Computed values

| Compound | Symmetry | System | Theory | Remark | Result |
|---|---|---|---|---|---|
| Ca2MgP2 | Cmc2_1 | - | r2SCAN meta-GGA | - | refractive indices for light polarised (along a) 2.677; refractive indices for light polarised (along b) 2.663; refractive indices for light polarised (along c) 2.664 |
| Ag2ScGaSSe3 | P1 | - | r2SCAN meta-GGA | - | formation energy -0.87 eV/atom |
| Sr3Au4Al4 | Immm | - | r2SCAN meta-GGA | - | width of hyperbolic range 0.00 eV; mean interband ε2 from 800 to 2500 nm 34 |
| Cd2Mg2SSe3 | P3m1 | - | GGA-PBEsol | - | mean electron effective mass 0.14 m_e |
| D03 Ni3Sn | - | - | r2SCAN meta-GGA | - | states at the Fermi level 0.65 per eV per atom |
| Rb3PbMn2F9 | P-3m1 | - | HSE06 hybrid DFT | - | calculated least direct gap 5.22 eV; calculated band gap with spin-orbit coupling 4.45 eV |
| ZnSiPSb | Cc | +1.5% biaxial strain in the (001) plane | r2SCAN meta-GGA | - | lattice constant a 8.218 Å; lattice constant b 8.223 Å; lattice constant c 6.772 Å; density 4.420 g/cm³; mean distance to the nearest neighbour 2.383 Å; shortest distance from Si to its first shell of neighbours 2.287 Å |
| TlInCl4 | I41/amd | - | r2SCAN+rVV10 | - | electrons per atom (filled shells, Cl 3p) 5.4; band centre from the valence band top (filled shells, Cl 3p) -1.53 eV |
| Tl2Pb(SeO4)2 | R-3m | V_O, site 6c at 0 0 0.32 | r2SCAN+rVV10 with HSE06 band edges | further charges may be stable; The perfect crystal gains by a distortion that a defect or a carrier set off in another calculation, so it is probably unstable at 0 K, and these numbers are for the undistorted form | transition level above valence band (+2/0) 0.93 eV; transition level below conduction band (+2/0) 3.93 eV |
| Lu2WO6 | P2/c | - | r2SCAN meta-GGA | - | lattice thermal conductivity in its best direction at 300 K by the Boltzmann equation in r2SCAN 5.72 W/(m K) |
| Ca2TiSnSi2O10 | P-1 | V_O, site 2i at 0.27 0.39 0.6 | DD-RSH-CAM | further charges may be stable | transition level above valence band (+2/0) 4.92 eV; transition level below conduction band (+2/0) 2.17 eV |
| TiSn3SSe7 | P3m1 | +0.75% biaxial strain in the (0001) plane | rVV10 | - | volume 25.8 Å³/atom |
| Ba3FeNb2O9 | P-3m1 | Hf_Nb, 1 in 6 | GGA-PBEsol | - | density of states within about 0.4 eV of the Fermi level 0.163 states/eV per atom; spin polarisation near the Fermi level -99.47 %; net spin moment of the cell 13 μB; largest spin moment on one atom 3.645 μB |
| Ni4Pd4H | C2/m | - | r2SCAN meta-GGA | - | net magnetic moment 0.49 μB/atom |
| scheelite-type HfSiO4 | - | - | HSE06 hybrid DFT | - | calculated least direct gap 6.89 eV |
| Ga7Se10 | R32 | As_Se, site 18f at 0.03 0.47 0.39, in the growth that favours it most | r2SCAN+rVV10 with HSE06 band edges | - | formation energy with Fermi level at valence band top (charge +1) 0.72 eV; formation energy with Fermi level at valence band top (charge -1) 1.72 eV |
| Mg3HgSe4 | Pmn2_1 | - | r2SCAN+rVV10 | - | mean Bader basin volume (Mg) 6.8 Å³; mean Bader basin volume (Hg) 26.7 Å³; mean Bader basin volume (Se) 41.7 Å³ |
| Sc2HfS5 | Cmcm | electrons | HSE06 + SOC | - | Seebeck coefficient at 300 K (doping 1e+18 per cm³) -517 μV/K; Seebeck coefficient at 300 K (doping 1e+19 per cm³) -321 μV/K; Seebeck coefficient at 300 K (doping 1e+20 per cm³) -144 μV/K; Seebeck coefficient at 300 K (doping 1e+21 per cm³) -78 μV/K |
| Be7Cd8ZnSi16As32 | I-4 | (211) face | r2SCAN meta-GGA | - | surface energy 0.76 J/m2 |
| YNi3AlB | P6/mmm | - | r2SCAN meta-GGA | - | mean Bader basin volume (Y) 14.5 Å³; mean Bader basin volume (Ni) 15.4 Å³; mean Bader basin volume (Al) 8.5 Å³; mean Bader basin volume (B) 8.0 Å³ |
| CuNb2CS2 | P3m1 | - | r2SCAN meta-GGA | - | elastic constant (C11) 268 GPa; elastic constant (C12) 92.2 GPa; elastic constant (C13) 115 GPa; elastic constant (C33) 301 GPa; elastic constant (C44) 64.3 GPa; elastic constant (C14) 0.3 GPa |
| Cu3Mn2F12·12H2O | P-1 | - | r2SCAN+U | - | elastic constant (C24) -3.8 GPa; elastic constant (C25) 3.3 GPa; elastic constant (C26) -5.2 GPa; elastic constant (C34) 5.4 GPa; elastic constant (C35) 3.0 GPa; elastic constant (C36) -3.7 GPa |
| BaSrIn2Sn2 | P6_3/mmc | - | r2SCAN meta-GGA | - | field gradient Vzz (Sn) -10.0 ×10²¹ V/m²; field gradient's asymmetry (Sn) 0.00 |
| Pd2TiTe6 | C2/m | - | r2SCAN+rVV10 | - | quadrupole coupling size (Ti) 9.38 MHz; highest NQR line (Ti) 1.94 MHz |
| C8H20BNaO4 | P2_12_12 | - | HSE06 hybrid DFT | - | electronic permittivity 2.08; refractive index 1.44; birefringence 0.036; reflectance below the gap 0.033; electronic polarisability 19.7 Å³ per formula unit |
| Cs2Rb3KBr6 | C2/m | - | r2SCAN+rVV10 | - | distance to the next valence band 0.00 eV |
| Nb2Rh2GaSb | I-42d | electrons | HSE06 + SOC | - | Seebeck coefficient at 300 K (doping 1e+18 per cm³) -430 μV/K; Seebeck coefficient at 300 K (doping 1e+19 per cm³) -243 μV/K; Seebeck coefficient at 300 K (doping 1e+20 per cm³) -94 μV/K; Seebeck coefficient at 300 K (doping 1e+21 per cm³) -20 μV/K |
| Cs2PdC2 | P-3m1 | at 300 K | r2SCAN meta-GGA | - | cubic forces at classical thermal displacements percent of harmonic 20; four phonon percent of heat carrying phonons scattering 19; tunnelling percent of conductivity 3 |
| FeBON | Pmc2_1 | - | r2SCAN meta-GGA | - | largest spin moment within a sphere 3.18 μB |
| Pa-3 CuS2 (100)/Cmcm AgCuS (010) interface | - | - | r2SCAN+rVV10 | - | shortest distance across 2.18 Å; interface dipole -0.17 eV |
| Mg3AgCu2 | P4/mmm | - | GGA-PBEsol | - | lowest optical phonon at the zone centre (negative if imaginary) 90.88 cm⁻¹; resistivity from phonons at 300 K (in the basal plane) 4.175 μΩ cm; resistivity from phonons at 300 K (along c) 4.559 μΩ cm; electron-phonon coupling constant λ 0.251; electrons' mean free path at 300 K 21.84 nm |
| RbNbCl6 | C2/c | - | r2SCAN+rVV10 | - | electron mass (along b) 3.4 m_e; electron mass (at 4° from c) 3.5 m_e; electron mass (at 4° from the normal to the bc plane) 5.0 m_e |